Within r2SCAN+U, a substitutionally disordered alloy of Ga<sub>1.25</sub>V<sub>0.75</sub>O<sub>3</sub> [C2/c, No. 15] is found to have a ΔE<sub>mix</sub> of 17.2 meV atom⁻¹, a solid-solution interaction parameter W of 0.184 eV per shared site, a density of 5.83 g/cc and a departure of the cell volume from Vegard's law (positive if larger) of 0.4 %.
A substitutionally disordered alloy of V<sub>2.25</sub>Nb<sub>0.75</sub>B<sub>4</sub> [Immm, No. 71] was studied in r2SCAN meta-GGA, where its ΔE<sub>mix</sub> equals 42.3 meV atom⁻¹, its solid-solution interaction parameter W equals 0.527 eV per shared site, its density equals 6.00 g/cc and its departure of the cell volume from Vegard's law (positive if larger) equals 0.9 %.
A random alloy of Ti0.5Fe0.5B [Pnma] was studied in r2SCAN meta-GGA, where its ΔE<sub>mix</sub> equals 33.6 meV atom⁻¹, its solid-solution interaction parameter W equals 0.269 eV per shared site, its density equals 5.55 g/cc and its departure of the cell volume from Vegard's law (positive if larger) equals 0.6 %.
A substitutionally disordered alloy of Mn<sub>0.25</sub>Cr<sub>0.75</sub>As [P6<sub>3</sub>/mmc, No. 194] was studied in r2SCAN meta-GGA, where its ΔE<sub>mix</sub> equals -0.6 meV atom⁻¹, its solid-solution interaction parameter W equals -0.006 eV per shared site, its net spin magnetic moment per atom equals 1.62 μ_B/atom, its density equals 6.17 g/cc and its departure of the cell volume from Vegard's law (positive if larger) equals 1.9 %.
A substitutionally disordered alloy of Ir<sub>0.75</sub>Ru<sub>0.25</sub>O<sub>2</sub> [P4<sub>2</sub>/mnm, No. 136] was studied in r2SCAN meta-GGA, where its ΔE<sub>mix</sub> equals -6.4 meV atom⁻¹, its solid-solution interaction parameter W equals -0.102 eV per shared site, its net spin magnetic moment per atom equals 0.00 μ_B/atom, its density equals 10.55 g/cc and its departure of the cell volume from Vegard's law (positive if larger) equals -0.1 %.
Within r2SCAN+U, a random alloy of GdV0.875Ga0.125O3 [Pnma] is found to have a ΔE<sub>mix</sub> of 0.6 meV atom⁻¹, a solid-solution interaction parameter W of 0.026 eV per shared site, a net spin magnetic moment per atom of 1.05 μ_B/atom, a density of 7.48 g/cc and a departure of the cell volume from Vegard's law (positive if larger) of -0.2 %.
A substitutionally disordered alloy of Nb<sub>0.25</sub>Ta<sub>1.75</sub>O<sub>5</sub> [C2/c, No. 15] was studied in r2SCAN meta-GGA, where its ΔE<sub>mix</sub> equals 0.4 meV atom⁻¹, its solid-solution interaction parameter W equals 0.013 eV per shared site, its density equals 8.31 g/cc and its departure of the cell volume from Vegard's law (positive if larger) equals 0.0 %.
Within r2SCAN+rVV10, a random alloy of Cu2GeTe0.733S2.267 [Imm2] is found to have a ΔE<sub>mix</sub> of 32.7 meV atom⁻¹, a solid-solution interaction parameter W of 0.354 eV per shared site, a density of 5.09 g/cc and a departure of the cell volume from Vegard's law (positive if larger) of 0.0 %.
Within r2SCAN meta-GGA, a substitutionally disordered alloy of Sc<sub>0.5</sub>Zr<sub>0.5</sub>Ge<sub>2</sub> [Cmcm, No. 63] is found to have a ΔE<sub>mix</sub> of -10.6 meV atom⁻¹, a solid-solution interaction parameter W of -0.127 eV per shared site, a density of 6.46 g/cc and a departure of the cell volume from Vegard's law (positive if larger) of -0.2 %.
A substitutionally disordered alloy of Ga<sub>0.133</sub>Bi<sub>1.867</sub>Te<sub>3</sub> [R-3m, No. 166] was studied in r2SCAN+rVV10, where its ΔE<sub>mix</sub> equals 5.0 meV atom⁻¹, its solid-solution interaction parameter W equals 0.200 eV per shared site, its density equals 7.46 g/cc and its departure of the cell volume from Vegard's law (positive if larger) equals 1.2 %.
Within r2SCAN meta-GGA, a substitutionally disordered alloy of Ce<sub>0.5</sub>Ca<sub>0.5</sub>Rh<sub>2</sub> [Fd-3m, No. 227] is found to have a ΔE<sub>mix</sub> of -19.2 meV atom⁻¹, a solid-solution interaction parameter W of -0.231 eV per shared site, a net spin magnetic moment per atom of 0.00 μ_B/atom, a density of 9.26 g/cc and a departure of the cell volume from Vegard's law (positive if larger) of -0.6 %.
Within r2SCAN meta-GGA, a substitutionally disordered alloy of RuGe<sub>0.109</sub>Si<sub>0.891</sub> [P2<sub>1</sub>3, No. 198] is found to have a ΔE<sub>mix</sub> of 5.0 meV atom⁻¹, a solid-solution interaction parameter W of 0.102 eV per shared site, a density of 8.46 g/cc and a departure of the cell volume from Vegard's law (positive if larger) of 0.0 %.
Within r2SCAN meta-GGA, a substitutionally disordered alloy of Si<sub>0.778</sub>Ge<sub>2.222</sub>N<sub>4</sub> [P6<sub>3</sub>/m, No. 176] is found to have a ΔE<sub>mix</sub> of 5.3 meV atom⁻¹, a solid-solution interaction parameter W of 0.064 eV per shared site, a density of 4.81 g/cc and a departure of the cell volume from Vegard's law (positive if larger) of -0.1 %.
Within r2SCAN+rVV10, a substitutionally disordered alloy of Ba<sub>0.257</sub>Sn<sub>0.743</sub>Te [Fm-3m, No. 225] is found to have a ΔE<sub>mix</sub> of 49.3 meV atom⁻¹, a solid-solution interaction parameter W of 0.516 eV per shared site, a density of 5.94 g/cc and a departure of the cell volume from Vegard's law (positive if larger) of 2.0 %.
A substitutionally disordered alloy of Zn<sub>0.875</sub>Mg<sub>0.125</sub>SiN<sub>2</sub> [Pna2<sub>1</sub>, No. 33] was studied in r2SCAN meta-GGA, where its ΔE<sub>mix</sub> equals -0.4 meV atom⁻¹, its solid-solution interaction parameter W equals -0.016 eV per shared site, its density equals 4.68 g/cc and its departure of the cell volume from Vegard's law (positive if larger) equals 0.0 %.
Within r2SCAN+rVV10, a substitutionally disordered alloy of AgInS<sub>0.2</sub>Te<sub>1.8</sub> [I-42d, No. 122] is found to have a ΔE<sub>mix</sub> of 7.9 meV atom⁻¹, a solid-solution interaction parameter W of 0.175 eV per shared site, a density of 5.89 g/cc and a departure of the cell volume from Vegard's law (positive if larger) of -0.2 %.
Within r2SCAN meta-GGA, a substitutionally disordered alloy of LuHoGe<sub>2</sub>O<sub>7</sub> [P4<sub>1</sub>2<sub>1</sub>2, No. 92] is found to have a ΔE<sub>mix</sub> of 0.3 meV atom⁻¹, a solid-solution interaction parameter W of 0.006 eV per shared site, a density of 7.08 g/cc and a departure of the cell volume from Vegard's law (positive if larger) of 0.0 %.
Within r2SCAN meta-GGA, a substitutionally disordered alloy of ZrS<sub>0.125</sub>O<sub>1.875</sub> [P2<sub>1</sub>/c, No. 14] is found to have a ΔE<sub>mix</sub> of 71.4 meV atom⁻¹, a solid-solution interaction parameter W of 1.828 eV per shared site, a density of 5.68 g/cc and a departure of the cell volume from Vegard's law (positive if larger) of -0.5 %.